Computed values

[GGA-PBEsol] Hg₂SnGeBi₃P (space group P1, No. 1): unit-cell volume = 251.4 Å³, number of formula units Z = 1
[GGA-PBEsol] TaNbP₂ (space group Pm, No. 6): unit cell volume = 59.71 Å³, number of formula units Z = 1, volume per atom = 14.93 Å³
[SevenNet-0 (machine-learned potential)] YLu3Sb2Se2 (space group Cm): cell volume V = 409.2 Å³, number of formula units Z = 2
[r2SCAN+D3(BJ)] YZrP2 (space group P4/mmm): conventional cell volume (4 atoms) = 80.49 Å³
[r²SCAN] PdPt₂Si₄ (space group R3̄m, No. 166): volume of the conventional unit cell (hexagonal axes) = 334.7 Å³, number of atoms in the cell = 21
[r²SCAN] Gd(OH)S (space group P2₁/m, No. 11): unit cell volume = 128.9 Å³, number of atoms in the cell = 8
[HSE] Pb₂Zn₂S₃Te (space group Amm2, No. 38): unit cell volume = 448.7 Å³, number of formula units Z = 2
[GGA-PBEsol] PdRuSi (space group Amm2, No. 38): volume of the conventional unit cell = 246.0 Å³, number of formula units Z = 6, volume per atom = 13.67 Å³
[TPSSh] AgCd2AlS4 (space group I-42m): cell volume V (16 atoms) = 377.9 Å³, volume per atom = 23.62 Å³
[GGA-PBEsol] PbMg3SeTe3 (space group P3m1): cell volume (8 atoms) = 271.7 Å³
[DFT-LDA] L12 ScPt₃ (space group Pm3̄m, No. 221): volume of the unit cell (Z = 1) = 60.22 Å³, volume per atom = 15.05 Å³
[r²SCAN] Hf₈MnB₁₈ (space group R3̄m, No. 166): conventional cell volume (hexagonal axes, 81 atoms) = 792.2 Å³, volume per atom = 9.780 Å³
[r2SCAN+rVV10] Cu2HfI6 (space group Pc): cell volume V (Z = 2) = 633.4 Å³, volume per atom = 35.19 Å³
[r²SCAN] Mn₄Al₅Si₃ (space group P4mm, No. 99): cell volume V (12 atoms) = 146.4 Å³, volume per atom = 12.20 Å³
[RPBE] TiMoGe (space group R3m, No. 160): cell volume V (hexagonal axes, Z = 3) = 153.6 Å³
[AM05] LiBa₄Ga₅Se₁₂ (space group P4̄2₁c, No. 114): cell volume V (Z = 2) = 1215 Å³, volume per atom = 27.62 Å³
[r²SCAN] Ga4NP2Sb (space group P3m1): unit cell volume (8 atoms) = 158.9 Å³, volume per atom = 19.86 Å³
[CHGNet 0.3.0 (machine-learned potential)] Hg₂SSe (space group P4̄m2, No. 115): volume of the unit cell = 114.7 Å³, number of atoms in the cell = 4
[GGA-PBEsol] Mg₂TeS (space group Cm, No. 8): cell volume V = 438.0 Å³, number of atoms in the cell = 16
[PET-OMAD-S (machine-learned potential)] Li₄Sb₃Br₃ (space group Cm, No. 8): unit-cell volume = 551.0 Å³, number of formula units Z = 2
[PET-MAD-S 1.6+D3(BJ) (machine-learned potential)] C₆H₅IN₂ (space group P1̄, No. 2): cell volume (28 atoms) = 360.6 Å³, volume per atom = 12.88 Å³
[r2SCAN+rVV10] Nb₁₁Co₁₀Au₄Hg₄Sn₁₁ (space group Amm2, No. 38): unit cell volume (Z = 2) = 1430 Å³
[rev-vdW-DF2] InC3Te (space group P-6): unit cell volume = 204.2 Å³, number of atoms in the cell = 10
[r²SCAN] HfZrN₂ (space group P3̄m1, No. 164): cell volume = 94.31 Å³, number of formula units Z = 2